DFT results

With r2SCAN, we obtain for cubic Cs₂BeTiO₄ (F4̄3m) a ΔH_f of -2.66 eV/atom. Calculations on GdTiNbN4 (Amm2) with r2SCAN yield a ΔH_f of -1.52 eV/atom.